compound & symmetry & case & method & result \\
\hline
Co9NiIr2 & #189 & - & r2SCAN+rVV10 & DOS within ~0.4 eV of EF 0.799 states/eV per atom; spin polarization near the Fermi level -53.10 %; max. atomic spin moment ms 1.956 Bohr magnetons; enthalpy of mixing ΔH_mix from the P-6m2 end members Co3Ni and Co3Ir -27.10 meV/atom \\
CaFe2Al3 & #63 & neutral Vac_Fe center, calculated in a cell of 24 atoms & WC & DOS within ~0.4 eV of EF 0.753 states/eV per atom; spin polarization near the Fermi level -26.54 %; total spin moment per cell 10.16 Bohr magnetons; max. atomic spin moment ms 1.634 Bohr magnetons \\
Fe5Ag3PtNi & #25 & - & hybrid DFT (HSE06) & DOS within ~0.4 eV of EF 0.350 states/eV per atom; spin polarization near the Fermi level -43.75 %; max. atomic spin moment ms 3.341 Bohr magnetons \\
NbW3S4Se4 & P-6m2 & -1% biaxial strain in the (0001) plane & GFN1-xTB (tight binding) & DOS within ~0.4 eV of EF 0.474 states/eV per atom \\